{"compound": "tetragonal Ti-Pt-Ni compound TiPt₂Ni", "space_group": "I4/mmm", "method": "SevenNet-l3i5 (machine-learned potential)", "unit cell volume [Å³]": 114.1, "number of atoms in the cell": 8}
{"compound": "tetragonal sodium cadmium iodide Na₂CdI₄", "space_group": "I4̄2m", "method": "HSEsol", "unit cell volume (14 atoms) [Å³]": 648.2}